{"formula": "Ba₅Cd₂Sb₄O₂", "sg": "C2/m, #12", "xc": "r2SCAN+rVV10", "5p orbital population per Ba atom (occupied states)": 5.9, "occupied Ba 5p band center relative to the valence band maximum [eV]": -13.29, "4d orbital population per Cd atom (occupied states)": 10, "occupied Cd 4d band center relative to the valence band maximum [eV]": -9.25, "5s orbital population per Sb atom (occupied states)": 1.8, "occupied Sb 5s band center relative to the valence band maximum [eV]": -8.99}
{"formula": "Sr₃Ca₂Au₂", "sg": "C2/m, #12", "xc": "DFT-r2SCAN", "5d orbital population per Au atom (occupied states)": 9.9, "occupied Au 5d band center relative to the Fermi level [eV]": -4.77}
{"formula": "NbRu₄Ga₃", "sg": "Pmmm, #47", "xc": "DFT-r2SCAN", "4d orbital population per Nb atom (occupied states)": 3.9, "occupied Nb 4d band center relative to the Fermi level [eV]": -3.55, "4d orbital population per Ru atom (occupied states)": 7.4, "occupied Ru 4d band center relative to the Fermi level [eV]": -2.39, "4s orbital population per Ga atom (occupied states)": 1.0, "occupied Ga 4s band center relative to the Fermi level [eV]": -7.51}
{"formula": "Ce₆PaO₁₂", "sg": "R3̄, #148", "xc": "r2SCAN+U", "5f orbital population per Pa atom (occupied states)": 1.5, "occupied Pa 5f band center relative to the Fermi level [eV]": -3.98, "2p orbital population per O atom (occupied states)": 4.7, "occupied O 2p band center relative to the Fermi level [eV]": -4.09}
{"formula": "Ca₄GaBi", "sg": "C2/c, #15", "xc": "DFT-r2SCAN", "6p orbital population per Bi atom (occupied states)": 4.9, "occupied Bi 6p band center relative to the Fermi level [eV]": -2.57}
{"formula": "Pd₅AgAs", "sg": "P4/mmm, #123", "xc": "DFT-r2SCAN", "4p orbital population per As atom (occupied states)": 3.3, "occupied As 4p band center relative to the Fermi level [eV]": -5.09}
{"formula": "Ca2RhH5", "sg": "I4mm", "xc": "DFT-r2SCAN", "4d orbital population per Rh atom (occupied states)": 8.6, "occupied Rh 4d band center relative to the valence band maximum [eV]": -2.97, "1s orbital population per H atom (occupied states)": 1.4, "occupied H 1s band center relative to the valence band maximum [eV]": -4.63}
{"formula": "Ca₂Ni₃PdP₄", "sg": "P4̄m2, #115", "xc": "DFT-r2SCAN", "3d orbital population per Ni atom (occupied states)": 8.9, "occupied Ni 3d band center relative to the Fermi level [eV]": -2.39, "4d orbital population per Pd atom (occupied states)": 9.3, "occupied Pd 4d band center relative to the Fermi level [eV]": -3.95, "3p orbital population per P atom (occupied states)": 4.0, "occupied P 3p band center relative to the Fermi level [eV]": -4.21}
{"formula": "Fr₂AgAlCl₆", "sg": "Fm3̄m, #225", "xc": "r2SCAN+rVV10", "4d orbital population per Ag atom (occupied states)": 9.9, "occupied Ag 4d band center relative to the valence band maximum [eV]": -1.46, "3p orbital population per Al atom (occupied states)": 1.5, "3p orbital population per Cl atom (occupied states)": 5.6, "occupied Cl 3p band center relative to the valence band maximum [eV]": -1.78}
{"formula": "Cs₂LiCr(CN)₆", "sg": "Fm3̄m, #225", "xc": "DFT-r2SCAN", "5p orbital population per Cs atom (occupied states)": 6.0, "occupied Cs 5p band center relative to the valence band maximum [eV]": -6.87, "3d orbital population per Cr atom (occupied states)": 4.6, "occupied Cr 3d band center relative to the valence band maximum [eV]": -1.63, "2p orbital population per C atom (occupied states)": 2.6, "occupied C 2p band center relative to the valence band maximum [eV]": -2.67}
{"formula": "Ba2AgGa7", "sg": "P-4m2", "xc": "DFT-r2SCAN", "4p orbital population per Ga atom (occupied states)": 2.3, "occupied Ga 4p band center relative to the Fermi level [eV]": -2.98}
{"formula": "Cs₂TlCuBr₅", "sg": "Cmc2₁, #36", "xc": "r2SCAN+U+rVV10", "5p orbital population per Cs atom (occupied states)": 6.0, "occupied Cs 5p band center relative to the valence band maximum [eV]": -7.30, "6s orbital population per Tl atom (occupied states)": 1.7, "occupied Tl 6s band center relative to the valence band maximum [eV]": -4.33, "6p orbital population per Tl atom (occupied states)": 1.1, "3d orbital population per Cu atom (occupied states)": 9.8}